{"compound": "monoclinic Ba7 F8 In2 Se6", "space_group": "No. 12", "method": "r²SCAN", "remark": "has imaginary modes", "frequency of the most unstable phonon mode [cm-1]": -38, "maximum phonon wavenumber [cm-1]": 327, "maximum longitudinal phonon frequency at the Gamma point [cm-1]": 315}
{"compound": "rhombohedral Ba1 Ni1 Zn2", "space_group": "No. 166", "method": "HSE12s+SOC", "mean atomic volume [Å^3/atom]": 23.3}